First-principles data

[DFT (r2SCAN)] Mg8Ru (space group I4/mmm): Ru 4d electron count per atom (filled states) = 8.2, Ru 4d-band center vs. E_F (occupied states) = -1.54 eV
[DFT-PBEsol] Y6TeS12 (space group R-3): second-order elastic constant C44 = 28.91 GPa, Poisson's ratio (Voigt–Reuss–Hill average) = 0.338, longitudinal acoustic velocity (polycrystalline average) = 5.012 km s⁻¹, v_t (polycrystal) = 2.477 km s⁻¹, Debye temperature (elastic) = 290.6 K
[DFT (r2SCAN)] InGeSi (space group P-3m1): density = 5.07 g/cm^3
[DFT (r2SCAN)] LaZnGa2 (space group Pnma): first-neighbor distance r(Ga–Ga) = 2.45 angstrom, minimum zinc–gallium bond distance d_min = 2.56 angstrom, minimum lanthanum–gallium bond distance d_min = 3.14 angstrom
[PBEsol+DMFT at 600 K with a fixed double counting, paramagnetic] NbMn2AlC2 (space group P6_3/mmc), double counting: fixed, bands: pbesol, kelvin: 600: E_g (DMFT, paramagnetic) = 0.0 eV, DMFT mass enhancement = 2.24, Sommerfeld coefficient γ per formula unit from DMFT = 38.9 mJ/(mol K²), largest dynamically screened local magnetic moment along a single axis in the paramagnetic phase (DMFT) = 0.99 Bohr magnetons, maximum instantaneous local moment along a single axis (DMFT) = 2.13 Bohr magnetons
[DD-r²SCANH] InGa3Al2As6 (space group C2), Tl-for-Ga substitution (site 1 of 2), 1/12 substitution: computed largest energy gap near the Fermi level = 1.664 eV, computed occupied-unoccupied gap = 1.664 eV
[DFT (r2SCAN)] Pa3Co20B6 (space group Fm-3m), elements: metals: lowest antisite pair formation energy = 1.04 eV
[TM] VFePdNi (space group P2/m), on the lattice of MnFePdNi (remark: doubtful): net spin moment = 0.64 Bohr magnetons per atom
[DFT (r2SCAN)] BaZnGa (space group P-6m2): magnetisation μ_0M = 0.030 T, degree of spin polarisation at the Fermi energy = -43 %
[r²SCAN+rVV10] NaAg2Br4 (space group Imma): heat of formation = -0.75 eV per atom
[r²SCAN+U] RbGdNiO3 (space group Cmcm): average Bader volume of Rb = 26.6 Å³, average Bader volume of Gd = 14.8 Å³, average Bader volume of Ni = 11.2 Å³, average Bader volume of O = 17.2 Å³
[DFT (r2SCAN)] GaAl14Si (space group Amm2): CIELAB lightness L* = 97, a* value = 0.00, colour coordinate b* = 0.00, C*_ab = 0.00
[r²SCAN shifted to the HSE06 gap] Mg2ZnF6 (space group P-3m1): refractive index n (λ → ∞) = 1.41, electronic dielectric constant = 1.99, index of refraction n for 589 nm light = 1.42, long-wavelength birefringence = 0.022, Δn at 589 nm = 0.022, Abbe number = 110
[DFT (r2SCAN)] BaCu2Si(0001) slab (space group R-3m), a half-occupied layer of Ba termination above Cu: workfunction = 2.19 eV
[PBEsol+DMFT] FePtCo2Mn8 (space group Pm): maximum long-time d-shell magnetic moment in the paramagnetic phase = 1.305 Bohr magnetons, max. d-shell μ_inst = 2.420 Bohr magnetons, quasiparticle mass enhancement = 2.385
[DFT (r2SCAN)] Ir8Ni3 (space group C2/m), +1.5% uniaxial strain parallel to [001]: mean atomic volume = 13.4 Å3/atom